{"compound": "LiBaB9O15", "space_group": "R3c", "method": "DFT (r2SCAN)", "energy above hull [meV/atom]": 0.0, "cohesive energy [eV/atom]": 6.63, "density [g/cm³]": 2.68}
{"compound": "CASN", "space_group": "P2_1", "system": "(100)-oriented surface, 4.9 Å film", "method": "hybrid DFT (HSE06)", "surface ionization energy [eV]": 3.91}